Simulation summary

FeIr3Al4 in I4/mmm
functional: r2SCAN meta-GGA
permittivity at 633 nm (ε1): 5.1
permittivity at 633 nm (ε2): 14